La3ScPt4 (P4/mmm) by GGA-PBEsol -> Hill-averaged shear modulus G_H 22.00 GPa, Hill Young's modulus E_H 61.71 GPa, elastic tensor component C11 129.0 GPa, elastic tensor component C12 85.10 GPa, elastic tensor component C13 92.13 GPa, elastic tensor component C33 164.9 GPa
ordered Sc0.5In0.5WN3 (Pm) by PET-OMAD-S (machine-learned potential) -> Hill-averaged shear modulus G_H 46.32 GPa, Hill Young's modulus E_H 123.0 GPa, maximum zone-centre vibrational frequency of the computational cell 952.2 1/cm, ν (Hill average) 0.327, v_L (polycrystal) 4.992 km s⁻¹, polycrystalline transverse sound velocity 2.531 km s⁻¹